First-principles data

[DFT (PBEsol)] GaIn₂P₂As [Imm2]: conventional cell volume (Z = 2) = 293.3 Å³
[revPBE+D3] LiBaF3 [Pm-3m]: conventional cell volume = 65.15 Å³, number of atoms in the cell = 5
[DFT (PBEsol)] Ca₁₂Si₃O₂₀H₄ [P4̄2₁c]: conventional cell volume (78 atoms) = 929.8 Å³
[r2SCAN+U] K₂Mn(SO₄)₂·4H₂O [P1̄]: conventional cell volume = 566.5 Å³, number of formula units Z = 2
[Stillinger-Weber (force field)] Hg₈SSe₇ [P3m1]: conventional cell volume = 443.7 Å³, number of formula units Z = 1
[DFT (r2SCAN)] MoTi₃Si₃Ge [Pm]: conventional cell volume = 118.3 Å³, number of atoms in the cell = 8
[OFR2] MnAl [Pm-3m]: conventional cell volume (Z = 1) = 24.80 Å³, volume per atom = 12.40 Å³
[DFT (PBE)] ordered Sn₀.₂₅Si₀.₂₅Ge₀.₅ [R3m]: conventional cell volume (hexagonal axes, 12 atoms) = 309.5 Å³
[MACE-MPA-0 (machine-learned potential)] aluminum monophosphide (AlP) [Pa3̄]: conventional cell volume = 309.0 Å³, number of formula units Z = 8
[DFT (r2SCAN)] SnZn₂Ag₄SiO₈ [P1]: conventional cell volume = 222.6 Å³, number of formula units Z = 1
[DFT (r2SCAN)] CuZr₂Si₂ [C2/m]: conventional cell volume = 326.8 Å³, number of formula units Z = 4
[PET-OMAD-S (machine-learned potential)] Ga₄In₂NSb₅ [P3m1]: conventional cell volume (12 atoms) = 330.0 Å³, volume per atom = 27.50 Å³
[DFT (r2SCAN)] AuCu₆ [R3̄m]: conventional cell volume (hexagonal axes) = 261.2 Å³, number of atoms in the cell = 21, volume per atom = 12.44 Å³
[DFT (r2SCAN)] Sn₃La₅Ca [P6₃/mcm]: conventional cell volume = 580.7 Å³, number of formula units Z = 2
[GFN1-xTB (tight binding)] Ge₄Si₃C [P3m1]: conventional cell volume (8 atoms) = 162.3 Å³
[DFT (r2SCAN)] HfTi₄Ge₃ [I4/mcm]: conventional cell volume (32 atoms) = 531.9 Å³
[PET-OMat-S (machine-learned potential)] AuNb [P4/mmm]: conventional cell volume = 35.50 Å³, number of atoms in the cell = 2
[PET-OMAD-S (machine-learned potential)] ordered SrSe₀.₅Te₀.₅ [R3m]: conventional cell volume (hexagonal axes, 12 atoms) = 396.8 Å³
[DFT (r2SCAN)] KMoF4 [C2]: conventional cell volume = 408.5 Å³, number of atoms in the cell = 24
[hybrid DFT (HSE06)] spinel cadmium aluminum selenide: conventional cell volume (56 atoms) = 1278 Å³
[MACE-MPA-0 (machine-learned potential)] Ti₂ZrHfO₈ [Pm]: conventional cell volume = 134.7 Å³, number of formula units Z = 1, volume per atom = 11.23 Å³
[DFT (PBE)] LaReN3 [Pm-3m]: conventional cell volume (5 atoms) = 62.05 Å³
[r2SCAN+rVV10] Cu₃LaSb₂ [P6/mmm]: conventional cell volume = 121.0 Å³, number of formula units Z = 1
[DFT (r2SCAN)] ScMgHfGaB5 [P-3m1]: conventional cell volume = 203.2 Å³, number of formula units Z = 2
[SevenNet-l3i5 (machine-learned potential)] ordered Zr₀.₂₅Ti₀.₇₅Si [Pm]: conventional cell volume (8 atoms) = 125.9 Å³
[r2SCAN+rVV10] Mg₃Tl₄Cl₁₀ [I4/mmm]: conventional cell volume (34 atoms) = 861.9 Å³, volume per atom = 25.35 Å³
[DFT (PBEsol)] ZnMg₃Si₄N₈ [C2] (remark: doubtful: it relaxed to a cell whose proportions differ from the given one's by over 8%): conventional cell volume = 336.6 Å³, number of formula units Z = 2
[DFT-LDA] CuCoAgIr [P3m1]: conventional cell volume = 52.00 Å³, number of formula units Z = 1
[r2SCAN+rVV10] MgCs₃H₅ [I4/mcm]: conventional cell volume (Z = 4) = 852.1 Å³
[PET-OMAD-S (machine-learned potential)] NbCu₃Se₂Te₂ [Cmm2]: conventional cell volume = 377.3 Å³, number of formula units Z = 2
[PBE+D3] SnSrCa₂F₈ [P4mm]: conventional cell volume = 192.0 Å³, number of atoms in the cell = 12
[DFT (PBEsol)] Rb2Nb3Tc3Te6 [P-6]: conventional cell volume (Z = 1) = 385.4 Å³